First-principles data

crystal & symmetry & method & result \\
\hline
bismuth tin telluride (BiSn$_4$Te$_5$) & I4/m & r²SCAN+rVV10 & states at the Fermi level per eV per atom of its element (Bi 6s) 0.006; states at the Fermi level per eV per atom of its element (Bi 6p) 1.48; states at the Fermi level per eV per atom of its element (Sn 5s) 0.014; states at the Fermi level per eV per atom of its element (Sn 5p) 0.56; states at the Fermi level per eV per atom of its element (Te 5s) 0.073; states at the Fermi level per eV per atom of its element (Te 5p) 0.085 \\
Ag$_3$P$_2$O$_7$ & Imma & PBEsol+U & static permittivity 10.2 \\
Pt2Ag13 & P-1 & r²SCAN & mean Bader charge (Pt) -0.46 e; mean Bader charge (Ag) 0.07 e \\
strontium palladium silicide (Sr$_4$Pd$_4$Si) & P4$_2$/n & r²SCAN & volume 26.7 Å³ per atom \\